Computed values

SrCaU2O8 (R-3m) / DFT (r2SCAN) / volume of the conventional unit cell (hexagonal axes): 475.9 Å³ / number of formula units Z: 3
Ti4Ir7Sn6 (Im-3m) / DFT (r2SCAN) / volume of the conventional unit cell: 598.1 Å³ / number of atoms in the cell: 34
molybdenum chromium oxide MoCrO4 (Cmmm, orthorhombic) / DFT-PBEsol (remark: doubtful: this method may have relaxed the cell to another structure than the given one) / volume of the conventional unit cell (12 atoms): 122.4 Å³
orthorhombic tridymite (silica) (C222_1, orthorhombic) / PET-OMat-S (machine-learned potential) / volume of the conventional unit cell (24 atoms): 374.9 Å³ / volume per atom: 15.62 Å³
intermetallic Ti2Ni7 (Fmmm, orthorhombic) / EAM (force field) / volume of the conventional unit cell: 444.5 Å³ / number of atoms in the cell: 36
intermetallic Co3Cu (Pm-3m, cubic) / MACE-MPA-0 (machine-learned potential) / volume of the conventional unit cell (4 atoms): 44.71 Å³
ZnPb2TeO6 (R-3, rhombohedral) / DFT (r2SCAN) / volume of the conventional unit cell (hexagonal axes, 30 atoms): 386.4 Å³ / volume per atom: 12.88 Å³
cobalt iridium germanide CoIr3Ge2 (P-6m2, hexagonal) / DFT (r2SCAN) / volume of the conventional unit cell (6 atoms): 82.22 Å³
Zr2U2C3N (R-3m, rhombohedral) / DFT (r2SCAN) / volume of the conventional unit cell (hexagonal axes): 337.0 Å³ / number of formula units Z: 3 / volume per atom: 14.04 Å³
H2SeCl (P1) / HSE06+D3(BJ) / volume of the conventional unit cell: 157.3 Å³ / number of formula units Z: 2 / volume per atom: 19.67 Å³
Pb3SSe2 (I4/mmm, tetragonal) / optB86b-vdW / volume of the conventional unit cell (Z = 2): 338.2 Å³
intermetallic SrLaCu (Cmcm, orthorhombic) / DFT (r2SCAN) / volume of the conventional unit cell: 420.4 Å³ / number of atoms in the cell: 12
AlYMg2 (Fm-3m) / WC / volume of the conventional unit cell (Z = 4): 345.2 Å³
chromium molybdenum nitride Cr4MoN5 (R-3m, rhombohedral) / MACE-MPA-0 (machine-learned potential) / volume of the conventional unit cell (hexagonal axes): 272.3 Å³ / number of formula units Z: 3
magnesium chloride (MgCl2) (P-4m2, tetragonal) / r2SCAN+D4 / volume of the conventional unit cell: 78.71 Å³ / number of atoms in the cell: 3
strontium iridium bismuth oxide Sr2IrBiO6 (P-1, triclinic) / DFT (r2SCAN) (remark: not the ground state; doubtful) / volume of the conventional unit cell (10 atoms): 143.3 Å³ / volume per atom: 14.33 Å³
Ag2BaSiSe3S (Cm, monoclinic) / r2SCAN+rVV10 / volume of the conventional unit cell: 398.9 Å³ / number of atoms in the cell: 16 / volume per atom: 24.93 Å³
silver bismuth oxide Ag3BiO6 (Cmmm, orthorhombic) / DFT-PBEsol / volume of the conventional unit cell (Z = 2): 266.1 Å³
GdW4Si2 (Pnnm) / PBE+U / volume of the conventional unit cell: 508.5 Å³ / number of atoms in the cell: 28 / volume per atom: 18.16 Å³
In2MgGeN4 (Pmn2_1, orthorhombic) / optB86b-vdW / volume of the conventional unit cell: 220.0 Å³ / number of formula units Z: 2
scandium copper gallium oxide Sc2CuGaO5 (P3m1, trigonal) / r2SCAN+rVV10 / volume of the conventional unit cell (Z = 1): 103.9 Å³
FeZn2Al3Ga3 (P-62m) / DFT (r2SCAN) / volume of the conventional unit cell: 134.5 Å³ / number of atoms in the cell: 9 / volume per atom: 14.95 Å³
intermetallic PtCoAl3 (P2_1/m, monoclinic) / DFT-PBEsol / volume of the conventional unit cell (Z = 2): 146.2 Å³
spinel MgIn2O4 (Fd-3m) / PBEsol+D3(BJ) / volume of the conventional unit cell: 705.0 Å³ / number of formula units Z: 8 / volume per atom: 12.59 Å³
PrLuO3 (Cmcm) / DFT (r2SCAN) / volume of the conventional unit cell: 281.6 Å³ / number of atoms in the cell: 20 / volume per atom: 14.08 Å³
gold hafnium titanium oxide AuHfTiO5 (Cmmm, orthorhombic) / r2SCAN+U / volume of the conventional unit cell: 411.5 Å³ / number of atoms in the cell: 32
SrMg3Rh (P21/m) / DFT (r2SCAN) / volume of the conventional unit cell: 244.6 Å³ / number of formula units Z: 2
purple plague (AuAl2) (Fm-3m) / DFT (r2SCAN) / volume of the conventional unit cell (12 atoms): 217.1 Å³ / volume per atom: 18.09 Å³
lithium titanium lead oxide LiTiPb2O6 (I4/m, tetragonal) / DFT (r2SCAN) / volume of the conventional unit cell: 236.8 Å³ / number of atoms in the cell: 20 / volume per atom: 11.84 Å³
palladium phosphide PdP (P6_3/mmc, hexagonal) / DFT (r2SCAN) / volume of the conventional unit cell: 62.24 Å³ / number of formula units Z: 2 / volume per atom: 15.56 Å³
SrB2F8 (P-3m1, trigonal) / rev-vdW-DF2 / volume of the conventional unit cell: 142.5 Å³ / number of atoms in the cell: 11
gallium(III) oxide (Ga2O3) (R-3, rhombohedral) / r2SCAN-L / volume of the conventional unit cell (hexagonal axes, Z = 6): 307.3 Å³ / volume per atom: 10.24 Å³